DFT results

At the r2SCAN shifted to the HSE06 gap level, Cr2N6Sr5 (C2/c) shows a refractive index at long wavelengths of 2.65, an electronic permittivity of 7.02, a refractive index at 589 nm of 2.91, a birefringence at long wavelengths of 0.175, a birefringence at 589 nm of 0.312 and an onset of direct absorption at 1 per μm of 1.80 eV.